Formula, Symmetry, Functional, Remark, Result
Pd2Au2MoTe5, P1, r2SCAN+rVV10, -, total magnetic moment 0.00 μB per formula unit
Fe2Co6NiSi3, I4/mmm, WC, another spin order may be lower, magnetic moment 12.01 μB/formula unit
HfFeCo, Imma, DFT-r2SCAN, -, magnetic moment 2.91 μB per formula unit
NiSc3O6, R3, r2SCAN+U, the magnetic order is undecided, magnetic moment per formula unit 1.0 μB
FeCo3Ge, Cmcm, DFT-PBEsol, -, magnetic moment per formula unit 6.39 μB
MoPI, P-6m2, r2SCAN+rVV10, another spin order may be lower, total spin moment 1.13 μB per formula unit
Nb5Se8, C2/m, r2SCAN+rVV10, -, M_tot per f.u. 0.00 μ_B
Ni5Cu12O, P-4m2, DFT-r2SCAN, the magnetic order is undecided, total magnetic moment 3.82 μB/formula unit
InAl2P3, Imm2, DFT-r2SCAN, -, magnetic moment 0.00 μB/formula unit
Na3Ag3Zn2NiO6, P31m, MN15-L, another spin order may be lower, total spin moment 2.84 μB/formula unit
Ni11Ir, P-62m, DFT-r2SCAN, -, magnetic moment 8.87 μB/formula unit
TiAg2Pt, P4/mmm, r2SCAN-L, another spin order may be lower, magnetic moment per formula unit 1.36 μB
Cu27Pb2Sn24Bi4, C2/m, DFT-r2SCAN, -, total magnetic moment 0.00 μB/formula unit
Ag2Hg5GeS8, Cm, r2SCAN+rVV10, -, total magnetic moment 0.00 μB/formula unit
LiLuOF2, Cmcm, DFT-HSE06, -, magnetic moment per formula unit 0.00 μB
Li3CuI4, P-43m, DFT-r2SCAN, -, magnetic moment per formula unit 0.00 μB
Y5Ir2O12, C2/m, vdW-DF-C09, -, total spin moment per formula unit 0.00 μB
YIrC, P4_2/mmc, r2SCAN+rVV10, -, magnetic moment 0.00 μB/formula unit
Sb2TeSe2, R-3m, r2SCAN+rVV10, -, total spin moment per formula unit 0.00 μB
Mn3AsC, Pm-3m, revTPSS, not the ground state, total spin moment 2.82 μB per formula unit
RbKTe, P6_3/mmc, DFT-r2SCAN, -, total magnetic moment per formula unit 0.00 μB
ZnPt2O5, Pnma, DFT-HSE06, -, M_tot per f.u. 0.00 μ_B
Li2ScTl, F-43m, DFT-r2SCAN, -, net moment 0.00 μB/formula unit
Cr2Ru3Ga, P4/mmm, DFT-r2SCAN, another spin order may be lower, total magnetic moment 3.41 μB per formula unit
Al4Zr3O12, P4/nbm, DFT-r2SCAN, -, total spin moment 0.00 μB per formula unit
CeBeSi2, Cmcm, DFT-r2SCAN, -, magnetic moment 0.00 μB per formula unit
Ta5Ag, C2/m, DFT-r2SCAN, -, magnetic moment 0.00 μB/formula unit
CaYCo2Al4, P2_1/m, DFT-r2SCAN, the magnetic order is undecided, total magnetic moment 0.17 μB/formula unit
Ru6CoIr, Pm-3, DFT-PBEsol, another spin order may be lower, total magnetic moment 0.81 μB/formula unit
eta-carbide-type Zr4Pd2O, -, r2SCAN+rVV10, the magnetic order is undecided, net moment 0.81 μB/formula unit
La3Sn, Pm-3m, DFT-r2SCAN, -, net magnetic moment 0.82 μB per formula unit
BaSrTeS, R3m, HSE06+D3, -, magnetic moment 0.00 μB/formula unit